Calculated properties

Al₂AuCrIr₂Ti₂ in P-4m2, No. 115 by DFT-r2SCAN => reflectance at 450 nm 47 %, reflectance at 550 nm 50 %, reflectance at 633 nm 50 %, reflectance at 650 nm 49 %
Cs2SnCl3Br in I4mm by SevenNet-0 (machine-learned potential) => lowest zone-centre optic mode frequency (negative when imaginary) 19.23 cm⁻¹
RbUF5 in P21/c by r²SCAN+U => average Bader volume of Rb 26.0 Å3, average Bader volume of U 15.4 Å3, average Bader volume of F 14.6 Å3
NiSbSr in P6₃/mmc, No. 194 by r²SCAN+rVV10 => unsigned on-site spin magnetic moment (Ni, w/ SOC) 0.31 μB, net spin moment with SOC 0.42 μB per formula unit
AlInO₃ in Cmc2₁, No. 36 by rev-vdW-DF2 => hole effective mass (harmonic mean over directions) 1.794 m_e, median optical transition energy 8.880 eV
melt-quenched amorphous Ge–Te–Se (19 at.% Ge, 54 at.% Te and 27 at.% Se) by r²SCAN with HSE06's shift (remark: a learned potential made the glass) => RI at 1550 nm 3.611
Ba₅O₉Pt₂ in P321, No. 150, K(Ba) center, 2d site at (1/3, 2/3, 0.25) by r²SCAN with HSE06 band edges (remark: further charges may be stable) => zero-phonon line for electron capture in charge state 0 2.83 eV, Franck-Condon shift d_FC for capture of an electron by a center of charge 0 0.65 eV, mean phonon energy of the q → q − 1 electron-capture transition with q = 0 60 meV, lower bound on the HR factor for electron capture at charge 0 10.8, classical CC-diagram barrier to nonradiative electron trapping by a defect of charge 0 1.84 eV, PL band maximum ħω_max for radiative capture of a CBM electron in charge state 0 2.19 eV
O₆PdPt₂Sr in Cmmm, No. 65, n-type carriers by HSE06 + spin-orbit coupling => S at carrier concentration 1e+18 cm⁻³ and T = 300 K -553 uV/K, S at carrier concentration 1e+19 cm⁻³ and T = 300 K -356 uV/K, S at carrier concentration 1e+20 cm⁻³ and T = 300 K -168 uV/K, S at carrier concentration 1e+21 cm⁻³ and T = 300 K -49 uV/K
AlAm3S6 in Cmc21 by DFT-r2SCAN => magnetic moment 1.80 μ_B/atom
AsCa₄F₂P in Pmm2, No. 25 by SevenNet-l3i5 (machine-learned potential) => G_Hill 28.14 GPa, aggregate Young's modulus Y (VRH) 71.01 GPa, highest Gamma-point phonon wavenumber of the calculated cell 292.4 cm⁻¹, energy relative to the composition-weighted average of Ca₂PF and Ca₂AsF in their Pmmn forms 0.839 meV/atom, isotropic Poisson ratio (VRH) 0.262, longitudinal sound speed in the polycrystalline material 5.581 km s⁻¹
ZnFeAl2Te6 in P1, no spin by r²SCAN+rVV10 => density 5.28 g/cm³, cohesive energy E_c 3.08 eV atom⁻¹
NiPt₈(411) surface in I4/mmm, No. 139 by DFT-r2SCAN => specific surface energy 1.84 J/m²
InLa₂Sr in P4/mmm, No. 123 by r²SCAN+SOC => formation energy -0.22 eV atom⁻¹
LaRh₃Si₇ in R-3c, No. 167 by DFT-r2SCAN => imaginary dielectric function ε_2 (interband only) at 3 eV 22, imaginary dielectric function ε_2 (interband only) at 5 eV 16
La₆O₁₂Sb in R-3, No. 148 by DFT-r2SCAN => density 6.20 g/cm³
RbSr2IO6 in P21/c by DFT-r2SCAN => zz component of the Rb electric-field-gradient tensor in its principal axis system -8.96 ×10²¹ V/m², asymmetry parameter η of the Rb EFG tensor 0.32, size of the Rb NMR quadrupolar coupling C_Q 28.9 MHz, Rb NQR frequency ν_NQR (highest line) 14.7 MHz, zz component of the Sr electric-field-gradient tensor in its principal axis system 6.52 ×10²¹ V/m², asymmetry parameter η of the Sr EFG tensor 0.85
c-AsB, Si(B)–Si(B) pair by DFT-r2SCAN => lowest energy found at a separation of 4.78 Å relative to the nearest-neighbor pair (charge state +2) -0.14 eV
Ga₃Mo in C2/m, No. 12 by DFT-r2SCAN => Fermi-level density of states 0.029 per eV per atom
BeS in P-3m1, No. 164 by rev-vdW-DF2 => electron effective mass m* 0.53 m_e
Cu₂S₃Sr₂ in C2/m, No. 12 by DFT-HSE06 => calculated E_gap 1.85 eV
FeO₄V-II by r²SCAN+U shifted to the HSE06 gap => refractive index at 589 nm for light polarized along a 2.28, n (E ∥ b, λ = 589 nm) 2.36, real part of the refractive index for E ∥ c at 589 nm 2.35
β-Li₃O₄Ta, Ta(Li) center, 8f site at (0.04, 0.1, 0.13) by r²SCAN with HSE06 band edges (remark: further charges may be stable) => zero-phonon line for hole capture in charge state +2 3.86 eV
Au₄Pt₅(301) surface in I4/mmm, No. 139 by DFT-r2SCAN => work function Φ 5.60 eV
Cl₄PuSr in C2/c, No. 15 by r²SCAN+U => average Bader volume of Sr 18.8 Å3, average Bader volume of Pu 21.6 Å3, average Bader volume of Cl 30.1 Å3
C6H10Cl4N4Pd in P-1 by PBEsol+DMFT => largest long-lived d-shell local moment in the paramagnetic state 0.000 μB, largest unscreened (instantaneous) d-shell local moment 0.810 μB
Ca₂K₂O₇Si₂ in P6₃/mmc, No. 194 by r²SCAN+rVV10 => volume per atom 15.2 Å³ per atom
F₆IrLi₂ in P4₂/mnm, No. 136 by DFT-r2SCAN => opposite-spin valence band edge below the VBM 0.30 eV, energy of the other spin channel's band edge above the conduction band minimum 2.67 eV
CaAgInF6 in P42nm by DFT-r2SCAN => C11 74.9 GPa, C12 63.9 GPa, C13 60.6 GPa, C44 10.4 GPa, C66 53.0 GPa
K₂Pd₃Se₄ in Fddd, No. 70, at T = 300 K by r²SCAN+rVV10 => median phonon group velocity (heat-carrying modes, minimum-κ direction) 1.1 km s⁻¹, median lifetime of phonons carrying heat along the worst-conducting direction 17 ps
Ni₆Se₂Sn in I4mm, No. 107 by DFT-r2SCAN => nearest-neighbour bond length d(Ni–Se) 2.28 Å, nearest-neighbour bond length d(Ni–Sn) 2.59 Å
C₄Ta₃Zr(001) surface in I4/mmm, No. 139, terminated by Ta₂C₂ over ZrTaC₂ and, on the other side, terminated by ZrTaC₂ over Ta₂C₂ by DFT-r2SCAN => average surface energy 1.68 J/m², average isotropic surface stress (positive = tensile) 4.0 N/m
RuSc₂Zn₂ in I4/mmm, No. 139 by DFT-r2SCAN => Sc 3d partial density of states at the Fermi level per eV per Sc atom 0.32, Ru 4d partial density of states at the Fermi level per eV per Ru atom 0.23, Zn 3d partial density of states at the Fermi level per eV per Zn atom 0.006